DFT results

## SnO2, Si migration by the vacancy mechanism, rutile, on Sn's site, paired with a vacancy of Sn, charge -4
RPA+ on r2SCAN's orbitals results
remark: this method missed its lab check
migration barrier (along [0 0 1]): 2.18 eV

## zirconium(IV) oxide, interstitial cobalt diffusion, monoclinic, q=+3, unpaired electrons: 2
r2SCAN results
remark: If the spin changes on the way, to 4 unpaired electrons, the barrier in r2SCAN could be as low as 2.93 eV; this method missed its lab check
migration barrier (within the (1 0 0) plane): 3.10 eV

## Y3Al5O12 (Ia-3d), S migration by the vacancy mechanism, garnet, on O's site, paired with a vacancy of O, charge +2
HSE06 results
migration barrier (in all three dimensions): 2.21 eV
top of the highest hop in which the guest moves: 1.09 eV

## cubic aluminium arsenide (F-43m), interstitial chlorine diffusion, zinc-blende, q=+1
HSE06 results
migration barrier (in all three dimensions): 1.29 eV

## hafnium(IV) silicate, interstitial fluorine diffusion, zircon-type, q=+1
RPA+ on HSE06's orbitals results
remark: this method missed its lab check
migration barrier (along [1 0 0]): 1.95 eV

## hexagonal beryllium monoxide (P6_3mc), interstitial phosphorus diffusion, wurtzite, q=-1
HSE06 results
migration barrier (in all three dimensions): 1.05 eV

## carbon, interstitial silver diffusion, diamond-cubic, q=+1
r2SCAN results
migration barrier (in all three dimensions): 4.23 eV

## hexagonal boron nitride (P6_3/mmc), interstitial tin diffusion, hexagonal, q=+2
r2SCAN results
migration barrier (within the (0 0 1) plane): 0.34 eV

## cubic calcium difluoride (Fm-3m), migration of the Li_Ca–Va_Ca pair, fluorite-type, q=-3
HSE06 results
remark: The guest and the vacancy have formal charges of one sign, so they may repel, and be kept together only by the definition
migration barrier (in all three dimensions): 1.66 eV

## orthorhombic MgGeN2 (Pna21), Mg migration by the interstitial mechanism, charge: 2, path: the easiest
r2SCAN on a learned potential's paths results
migration barrier: 0.69 eV

## monoclinic In3Nb4Zr2C3 (C2/c), vacancy-mediated niobium self-diffusion, path: the easiest
r2SCAN on a learned potential's paths results
migration barrier: 4.21 eV

## ZnSe, Sb migration by the interstitial mechanism, zinc-blende, charge +3
HSE06 results
remark: this method missed its lab check
migration barrier (in all three dimensions): 0.33 eV

## cubic magnesium monoxide (Fm-3m), interstitial iron diffusion, rock-salt, q=0, unpaired electrons: 2
HSE06 results
migration barrier (in all three dimensions): 0.09 eV

## cubic Ti7SiN8 (Fm-3m), vacancy-mediated nitrogen self-diffusion, path: the easiest
r2SCAN on a learned potential's paths results
migration barrier: 2.38 eV

## TiO2 (P42/mnm), Si migration by the vacancy mechanism, rutile, on Ti's site, paired with a vacancy of Ti, charge -4
HSE06 results
migration barrier (in all three dimensions): 1.68 eV
top of the highest hop in which the guest moves: 1.63 eV

## germanium(IV) oxide, interstitial hydrogen diffusion, α-quartz, q=+1
RPA+ on HSE06's orbitals results
remark: this method missed its lab check
migration barrier (in all three dimensions): 0.38 eV

## cubic elemental silicon (Fd-3m), migration of the Se_Si–Va_Si pair, diamond-cubic, q=+1, unpaired electrons: 1
r2SCAN results
remark: The lowest form's or the saddle's largest moves, in the smaller cell and then in HSE06, add up to over 0.8 Å, so HSE06's value is less sure
migration barrier (in all three dimensions): 1.97 eV
top of the highest hop in which the guest moves: 1.31 eV

## YAl2Si2 (P-3m1), Al migration by the interstitial mechanism, path: the easiest
r2SCAN on a learned potential's paths results
migration barrier: 0.75 eV

## SiC, F migration by the interstitial mechanism, 4H, charge +1
CCSD(T) embedded in RPA+ results
remark: The region's orbitals weren't clearly set apart from the rest in both structures, so the two regions may not be alike; this method missed its lab check
migration barrier (within the (0 0 1) plane): 1.76 eV

## HfO2, Ti migration by the interstitial mechanism, polar orthorhombic, charge +4
RPA+ on r2SCAN's orbitals results
remark: this method missed its lab check
migration barrier (along [0 0 1]): 2.54 eV

## monoclinic gallium sesquioxide (C2/m), interstitial silver diffusion, β-phase, q=+1
r2SCAN results
migration barrier (along [0 1 0]): 0.10 eV
upper bound on the migration barrier (within the (2 0 -1) plane): 1.74 eV
upper bound on the migration barrier (in all three dimensions): 2.31 eV

## tetragonal Cu2CaO4 (I4_1/a), vacancy-mediated calcium self-diffusion, ion charge: 2, path: the easiest
HSE06 on a learned potential's paths results
migration barrier: 1.72 eV

## Cu4CdZnSn2S8 (P-42m), Cu migration by the interstitial mechanism, charge: 1, path: the easiest
HSE06 on a learned potential's paths results
migration barrier: 0.21 eV

## L12 GaFe3, vacancy-mediated iron self-diffusion, path: the easiest
r2SCAN on a learned potential's paths results
migration barrier: 1.11 eV